YRbTe₂O₈ (space group No. 15) by r2SCAN meta-GGA => calculated band-gap energy 2.78 eV
BiIn3Te6 (space group P21/m) by HSE06 hybrid DFT => calculated band-gap energy 0.24 eV